Simulation summary

Calculations on diamond cubic Si (Fd-3m) with a thermal average over PBEsol's bands (fitted to HSE06's) yield a conduction-band conductivity mass m*_σ based on HSE06 band energies of 0.278 m0.